Simulation summary

compound  symmetry  theory  degree of spin polarization of the current [%]
thallium uranium sulfide Tl2U3S8  C2/m, no. 12  r2SCAN+rVV10  100
cesium cerium sulfide CsCe2S6  Amm2, no. 38  r2SCAN+rVV10  100